compound, symmetry, case, theory, result
Sc3Co, Pnma, -, DFT-r2SCAN, Sc 3d PDOS at E_F (states/eV/Sc atom) 0.97; Co 3d PDOS at E_F (states/eV/Co atom) 0.38
M-type LuTaO4, C2/c, "Mg on Lu's site, in the growth that favours it most", r²SCAN with HSE06 band edges, formation energy at the VBM for charge state 0 2.49 eV; formation energy at the VBM for charge state -1 3.29 eV
CdCu2GeSe2Te2(11-1) surface, C2, "top layer Ge, then CdTeSe, from the bulk band edges", r²SCAN+rVV10, surface EA 4.93 eV
Sr3Pd2Ag4, C2/m, -, DFT-r2SCAN, density of states at the Fermi level 0.31 per eV per atom
MgPd3Au2, Cmmm, -, DFT-r2SCAN, bulk modulus B 148 GPa
FI3K2V, Immm, -, DFT (LDA), net spin moment 0.43 μB/atom
Pb3O4, P42/mbc, holes, HSE06 + SOC, Seebeck coefficient at 600 K and a carrier concentration of 1e+18 cm⁻³ 724 μV/K; Seebeck coefficient at 600 K and a carrier concentration of 1e+19 cm⁻³ 526 μV/K; Seebeck coefficient at 600 K and a carrier concentration of 1e+20 cm⁻³ 329 μV/K; Seebeck coefficient at 600 K and a carrier concentration of 1e+21 cm⁻³ 137 μV/K
La2O2Te, I4/mmm, -, DFT-r2SCAN, avg. Bader charge (La) 2.02 e; avg. Bader charge (O) -1.36 e; avg. Bader charge (Te) -1.33 e